First-principles data

LaCu2InSi (space group P4/nmm) | r2SCAN meta-GGA | bare Drude plasma energy 5.05 eV | lowest of the three principal unscreened plasma energies 4.58 eV | lowest bulk plasmon energy 13.61 eV | total solar absorptance of an opaque surface 44 % | fraction of daylight transmitted by a 10-nm-thick film 28 % | hyperbolic bandwidth 0.00 eV
BaMg6Zn6 (space group #71) | r2SCAN meta-GGA | bare Drude plasma energy 4.65 eV | lowest of the three principal unscreened plasma energies 3.77 eV | lowest bulk plasmon energy 11.09 eV | plasmonic quality factor −ε1/ε2 at 633 nm 1.1 | total solar absorptance of an opaque surface 22 % | fraction of daylight transmitted by a 10-nm-thick film 17 %
Li4Rh2TlIn (space group P-4m2) | r2SCAN meta-GGA | bare Drude plasma energy 5.91 eV | lowest of the three principal unscreened plasma energies 5.84 eV | lowest bulk plasmon energy 11.73 eV | plasmonic quality factor −ε1/ε2 at 633 nm 0.88 | total solar absorptance of an opaque surface 30 % | fraction of daylight transmitted by a 10-nm-thick film 37 %
PrMo2Si2C (space group #123) | r2SCAN meta-GGA | bare Drude plasma energy 3.90 eV | lowest of the three principal unscreened plasma energies 3.69 eV | lowest bulk plasmon energy 17.64 eV | total solar absorptance of an opaque surface 45 % | fraction of daylight transmitted by a 10-nm-thick film 25 % | hyperbolic bandwidth 0.00 eV
SrAlSn3 (space group I4mm) | r2SCAN meta-GGA | bare Drude plasma energy 6.01 eV | lowest of the three principal unscreened plasma energies 1.68 eV | lowest bulk plasmon energy 12.31 eV | total solar absorptance of an opaque surface 37 % | fraction of daylight transmitted by a 10-nm-thick film 20 % | hyperbolic bandwidth 0.70 eV
CaNi2Al9 (space group P6/mmm) | r2SCAN meta-GGA | bare Drude plasma energy 4.37 eV | lowest of the three principal unscreened plasma energies 4.01 eV | lowest bulk plasmon energy 15.20 eV | total solar absorptance of an opaque surface 36 % | fraction of daylight transmitted by a 10-nm-thick film 10 % | hyperbolic bandwidth 0.00 eV
ThRu2Si2 (space group #139) | r2SCAN meta-GGA | bare Drude plasma energy 4.48 eV | lowest of the three principal unscreened plasma energies 3.58 eV | lowest bulk plasmon energy 16.68 eV | total solar absorptance of an opaque surface 51 % | fraction of daylight transmitted by a 10-nm-thick film 28 % | hyperbolic bandwidth 0.00 eV
ordered Hf0.75Zr0.25Rh (space group #166) | r2SCAN meta-GGA | bare Drude plasma energy 3.79 eV | lowest bulk plasmon energy 12.07 eV | plasmonic quality factor −ε1/ε2 at 633 nm 0.46 | total solar absorptance of an opaque surface 39 % | fraction of daylight transmitted by a 10-nm-thick film 38 % | hyperbolic bandwidth 0.00 eV